Simulation summary

Zr-Ir-Zn compound ZrIr<sub>6</sub>Zn<sub>5</sub> (Cmmm, No. 65) by r²SCAN -> per-atom electron population of the occupied Zr(4d) states 3.1, occupied Zr 4d band centre relative to E<sub>F</sub> -3.35 eV, per-atom electron population of the occupied Ir(5d) states 8.3, occupied Ir 5d band centre relative to E<sub>F</sub> -2.49 eV, per-atom electron population of the occupied Zn(3d) states 9.9, occupied Zn 3d band centre relative to E<sub>F</sub> -6.91 eV
Ba<sub>3</sub>Pd<sub>2</sub>As<sub>3</sub> (barium palladium arsenide) (Cmcm, No. 63) by r2SCAN+rVV10 -> partial DOS of Ba 5d states at E<sub>F</sub> per eV and Ba atom 0.13, partial DOS of Pd 4d states at E<sub>F</sub> per eV and Pd atom 0.27, partial DOS of As 4s states at E<sub>F</sub> per eV and As atom 0.009, partial DOS of As 4p states at E<sub>F</sub> per eV and As atom 0.37
YRbO<sub>2</sub> (yttrium rubidium oxide) (R-3m, No. 166) by HSE -> enthalpy of formation -2.59 eV/atom
β-VO<sub>5</sub>S (Pnma, No. 62) by r2SCAN+U -> energy above the hull (EAH) 0.0 meV/atom, density 3.29 g cm⁻³ [experiment: VO5S (α, P4/n): density 3.36 g/cm³ (powder, X-ray density)]
Ca<sub>3</sub>Cu<sub>2</sub>Si<sub>4</sub> (calcium copper silicide) (C2/m, No. 12) by r²SCAN -> real dielectric function ε<sub>1</sub>(633 nm) 6.1, imaginary permittivity ε″ at 633 nm 12
SrPt<sub>4</sub>Si<sub>4</sub> (strontium platinum silicide) (I422, No. 97) by r²SCAN -> Fermi-level density of states g(E<sub>F</sub>) in the presence of SOC 0.14 per eV per atom
Sr2CuZn3 (Fmmm) by r²SCAN -> volume per atom 24.5 Å³ per atom
alpha-YSF (P4/nmm, No. 129), fluorine-on-sulfur antisite (F<sub>S</sub>), growth conditions giving the lowest defect formation energy by r2SCAN with HSE06 band edges -> defect formation energy at the valence band maximum (q = +1) -1.63 eV, defect formation energy at the valence band maximum (q = 0) 0.63 eV
CuLaTeS (P2<sub>1</sub>/c, No. 14) by HSE06 with spin–orbit coupling -> thermoelectric power of the undoped crystal at 600 K -112 uV/K, thermoelectric power of the undoped crystal at 900 K -84 uV/K
ZnNdSbO (P4/nmm, No. 129), negative charge carriers (e⁻) by r2SCAN with spin–orbit coupling (remark: The undoped crystal's own electrons and holes change the coefficient by 10 μV/K or more up to 10¹⁹ per cm³ at 600 K and up to 10¹⁹ at 900 K, and the second set's often at heavier doping and lower temperature too. Those values hang on the gap, and on giving electrons and holes the same relaxation time. r2SCAN usually makes a gap too narrow. In the DFT code and without spin-orbit coupling, HSE06 gives these bands a gap of 0.83 eV) -> Seebeck coefficient at 300 K and a carrier concentration of 1e+18 cm⁻³ -344 uV/K, Seebeck coefficient at 300 K and a carrier concentration of 1e+19 cm⁻³ -167 uV/K, Seebeck coefficient at 300 K and a carrier concentration of 1e+20 cm⁻³ -42 uV/K
Ba<sub>3</sub>LaBiS<sub>6</sub> (barium lanthanum bismuth sulfide) (R-3c, No. 167) by r2SCAN+rVV10 -> principal EFG component V<sub>zz</sub> at the Ba site -3.55 ×10²¹ V/m², Ba quadrupolar asymmetry parameter η<sub>Q</sub> 0.84, magnitude of the Ba quadrupole coupling constant 20.3 MHz, highest NQR transition frequency for Ba 11.3 MHz, principal EFG component V<sub>zz</sub> at the La site -12.4 ×10²¹ V/m², La quadrupolar asymmetry parameter η<sub>Q</sub> 0.00
LaInS<sub>3</sub> (lanthanum indium sulfide) (Pnma, No. 62), sulfur self-interstitial (S<sub>i</sub>) by r2SCAN with HSE06 band edges -> (2+/0) level relative to the valence band maximum 0.58 eV, (2+/0) level's depth below the conduction band minimum 1.21 eV
Y-Mg-Rh compound Y<sub>3</sub>Mg<sub>9</sub>Rh<sub>2</sub> (Immm, No. 71) by r²SCAN -> shortest Mg–Rh distance 2.72 Å, shortest Y–Rh distance 2.81 Å, d<sub>NN</sub>(Mg–Mg) 2.82 Å, shortest Y–Mg distance 3.27 Å
UTl<sub>2</sub>Te<sub>2</sub>O<sub>8</sub> (P-1, No. 2) by r2SCAN shifted to the HSE06 gap -> refractive index extrapolated to infinite wavelength 2.04, high-frequency dielectric constant 4.17, RI at 589 nm 2.11, zero-frequency electronic birefringence Δn(0) 0.107, birefringence Δn at 589 nm 0.141, Abbe number (ν<sub>d</sub>) 21
C12H12Cl2GaN (P21) by r2SCAN+rVV10 -> electron effective mass m* 3.90 mₑ
AgBi3Se5 (C2/m) by r2SCAN+rVV10 -> Pugh's ratio B/G 2.50, longitudinal sound velocity 3.02 km s⁻¹, shear sound velocity 1.54 km s⁻¹, Debye sound velocity v<sub>D</sub> 1.73 km s⁻¹, Debye temp. 171 K, minimum lattice thermal conductivity κ<sub>min</sub> 0.37 W m-1 K-1